formula & symmetry & theory & net magnetic moment μ [μ_B/atom] \\
\hline
Gd2YIrAu2In3 & Amm2 & DFT-r2SCAN & 0.00 \\